DFT results

Ta2Co (I4/mcm), -3% biaxial strain in the (001) plane
functional: PBEsol+DMFT
electronic heat capacity coefficient γ: 6.573 mJ/(mol K²)

MoW$_2$S$_2$Se$_2$Te$_2$ (P3m1, trigonal)
functional: PBEsol+DMFT
electronic heat capacity coefficient γ: 1.161 mJ/(mol K²)

amorphous Fe59Co21Hf20
functional: r2SCAN
remark: a learned potential made the glass
vibrational entropy at 300 K: 3.92 k_B per atom
zero-point energy: 33.1 meV/atom

Hf (P6$_3$/mmc, hexagonal)
functional: r2SCAN
superconducting gap: 0.71 meV
gap spread: 49 %
London penetration depth: 60 nm
coherence length: 64 nm
Sommerfeld coefficient with phonon enhancement: 4.8 mJ/(K² mol of formula units)
states of both spins at Fermi level: 1.12 per eV per atom
experiment: Hf (phase not stated): Sommerfeld coefficient 2.15 mJ/(mol K²) (normal state, high-purity sample, low-temperature calorimetry)

Pu$_2$PbKCl$_8$ (P2/m, monoclinic)
functional: r2SCAN+U
energy above hull: 98 meV/atom
states at Fermi level: 0.42 per eV per atom
unenhanced Sommerfeld coefficient: 11.9 mJ/(mol K²)
density: 4.31 g/cm³
states at Fermi level with spin-orbit coupling: 0.50 per eV per atom

Bi$_6$AuRh (R-3, rhombohedral)
functional: r2SCAN+rVV10
energy above hull: 81 meV/atom
cohesive energy: 3.12 eV/atom
states at Fermi level: 0.49 per eV per atom
unenhanced Sommerfeld coefficient: 9.36 mJ/(mol K²)
density: 11.53 g/cm³
formation energy with spin-orbit coupling: 0.017 eV/atom

Y$_5$Gd$_{11}$O$_{24}$ (C2, monoclinic)
functional: r2SCAN
isochoric heat capacity (50 K): 136 J/(mol K)
isochoric heat capacity (100 K): 360 J/(mol K)
isochoric heat capacity (200 K): 680 J/(mol K)
isochoric heat capacity (298 K): 824 J/(mol K)
isochoric heat capacity (600 K): 948 J/(mol K)
isochoric heat capacity (1000 K): 980 J/(mol K)

RuLa$_3$Mg (Pm-3m, cubic)
functional: PBEsol+DMFT
electronic heat capacity coefficient γ: 9.600 mJ/(mol K²)